DFT results

HSE06 run on Ta4ReWCr2 (Pmm2) finished: unit cell volume (8 atoms) = 124.4 Å³
r2SCAN+SOC run on ZnHgTe2 (P3m1) finished: unit cell volume = 254.5 Å³, number of atoms in the cell = 8, volume per atom = 31.81 Å³
BEEF-vdW run on Pt4Cu (I4/mmm) finished: unit cell volume (Z = 2) = 152.2 Å³
PBE run on CrSi2 (P6422) finished: unit cell volume (Z = 3) = 106.9 Å³
PBEsol run on AgAuSn8 (C222) finished: unit cell volume (20 atoms) = 498.7 Å³
r2SCAN+rVV10 run on Sc9Sb5O5 (P4/n) finished: unit cell volume (38 atoms) = 709.5 Å³
PBE run on AsAlNP (R3m) finished: unit cell volume (hexagonal axes, Z = 3) = 202.8 Å³
CHGNet 0.3.0 (machine-learned potential) run on M'-DyTaO4 finished: unit cell volume (Z = 2) = 151.2 Å³, volume per atom = 12.60 Å³
LDA run on urea (CH4N2O) finished: unit cell volume (Z = 2) = 127.4 Å³, volume per atom = 7.960 Å³
PBEsol run on ZrTi2Pd5 (P4mm) finished: unit cell volume (8 atoms) = 126.1 Å³
PET-MAD-S 1.6 (machine-learned potential) run on AgTe (F-43m) finished: unit cell volume = 244.9 Å³, number of formula units Z = 4, volume per atom = 30.61 Å³
HSEsol+SOC run on Ti3N4 (Pnma) finished: unit cell volume (28 atoms) = 269.5 Å³